First-principles data

optPBE-vdW gives CoIr9Ru2 in #123 (biaxial ε_∥ = +1%, (100) plane) a D(E) averaged from about 0.4 eV below to about 0.4 eV above E_F of 1.025 states/eV per atom and a spin polarization ratio near the Fermi energy of -0.94 %.
GFN1-xTB (tight binding) gives an I-for-Br substitution in Ag3Br2Cl2 in #2 (1/10 substitution) a D(E) averaged from about 0.4 eV below to about 0.4 eV above E_F of 0.384 states/eV per atom.
PBEsol predicts that Pt2Mo-type MoNi2 has a D(E) averaged from about 0.4 eV below to about 0.4 eV above E_F of 0.704 states/eV per atom, a shear modulus (VRH average) of 107.2 GPa, an isotropic Young's modulus in the Voigt–Reuss–Hill (VRH) scheme of 282.9 GPa, a Voigt-Reuss-Hill Poisson ratio ν_VRH of 0.319, a longitudinal acoustic velocity (polycrystalline average) of 6.375 km s⁻¹ and a polycrystalline transverse sound velocity of 3.284 km s⁻¹.
PBEsol gives a neutral Mg-on-Ni antisite (site 4 of 4) in MgNi8Zr3 in #8 (supercell size: 36 atoms) (remark: doubtful: it relaxed to a cell whose proportions differ from the given one's by over 8%) a D(E) averaged from about 0.4 eV below to about 0.4 eV above E_F of 0.777 states/eV per atom.
HSE06 predicts that MnP-type platinum monosilicide has a D(E) averaged from about 0.4 eV below to about 0.4 eV above E_F of 0.188 states/eV per atom.
r²SCAN-L predicts that Al3Ga3N5P in #25 (uniaxially strained by -1.5% along [010], zero transverse strain) (remark: doubtful: the average over energy may be far from the value at the Fermi level itself, and can even change the other way) has a D(E) averaged from about 0.4 eV below to about 0.4 eV above E_F of 0.032 states/eV per atom.
LDA gives Pd in Im-3m a D(E) averaged from about 0.4 eV below to about 0.4 eV above E_F of 1.183 states/eV per atom.
rev-vdW-DF2 gives a Pt-for-Ru substitution in CoIr2Ru in #119 (dopant: Pt, 20%) a D(E) averaged from about 0.4 eV below to about 0.4 eV above E_F of 1.266 states/eV per atom.
HSE06 gives Cu3Au-type Pt3Sn a D(E) averaged from about 0.4 eV below to about 0.4 eV above E_F of 0.221 states/eV per atom.
HISS gives MnAl in P4/mmm a D(E) averaged from about 0.4 eV below to about 0.4 eV above E_F of 0.361 states/eV per atom, a spin polarization ratio near the Fermi energy of -50.63 % and a maximum atom-resolved spin moment of 3.698 μ_B. In experiments on MnAl (τ, P4/mmm), the ordered moment is 1.94 μB (for Mn).
HSE06 predicts that Cu2O3Sr in #59 (at 10 GPa) has a D(E) averaged from about 0.4 eV below to about 0.4 eV above E_F of 0.197 states/eV per atom.
AM05 predicts that a neutral Mg-on-Ge antisite in YbMgGe in Pnma (24-atom cell) has a D(E) averaged from about 0.4 eV below to about 0.4 eV above E_F of 0.327 states/eV per atom.
PBEsol+SOC predicts that AlCo2Si in #123 has a D(E) averaged from about 0.4 eV below to about 0.4 eV above E_F of 0.477 states/eV per atom, a maximum atom-resolved spin moment of 0.579 μ_B and a maximum absolute site-resolved orbital moment m_orb of 0.015 μ_B.
rev-vdW-DF2 predicts that CdInSr in #44 has a D(E) averaged from about 0.4 eV below to about 0.4 eV above E_F of 0.458 states/eV per atom.
r²SCAN+rVV10 gives PbSnTi6 in #200 (1/1 superlattice) a D(E) averaged from about 0.4 eV below to about 0.4 eV above E_F of 1.409 states/eV per atom.
r2SCAN predicts that LaCoGe3 in I4mm has a D(E) averaged from about 0.4 eV below to about 0.4 eV above E_F of 0.364 states/eV per atom.
BEEF-vdW gives a neutral vacant Si site (next to 4 Mo, 6 Si and 2 W) in MoSi4TiW2 in #25 (supercell size: 32 atoms) a D(E) averaged from about 0.4 eV below to about 0.4 eV above E_F of 0.567 states/eV per atom.
PBEsol gives BiRu4Y3 in #12 a D(E) averaged from about 0.4 eV below to about 0.4 eV above E_F of 0.660 states/eV per atom.
PBEsol gives a neutral Co vacancy (site 1 of 3) in VCo7 in P-6m2 (24-atom cell) (remark: doubtful) a D(E) averaged from about 0.4 eV below to about 0.4 eV above E_F of 1.154 states/eV per atom, a spin polarization ratio near the Fermi energy of -34.21 %, a total spin magnetic moment of the cell of 21.94 μ_B and a maximum atom-resolved spin moment of 1.479 μ_B.
vdW-DF gives AlAs3GaIn2N in #39 a D(E) averaged from about 0.4 eV below to about 0.4 eV above E_F of 0.057 states/eV per atom.
TM predicts that a neutral vacant Cu site (8-fold site) in Cu5Mg in #191 (supercell size: 36 atoms) has a D(E) averaged from about 0.4 eV below to about 0.4 eV above E_F of 0.351 states/eV per atom.
HSE06 predicts that CoGa4RuSc3 in #143 has a D(E) averaged from about 0.4 eV below to about 0.4 eV above E_F of 0.393 states/eV per atom.
HSE06 gives a neutral Ta vacancy (site 2 of 3) in Ta10Ga6C in P-31m (34-atom cell) a D(E) averaged from about 0.4 eV below to about 0.4 eV above E_F of 0.361 states/eV per atom.
rev-vdW-DF2 gives Hf3SSe3Te2 in #8 a D(E) averaged from about 0.4 eV below to about 0.4 eV above E_F of 0.178 states/eV per atom.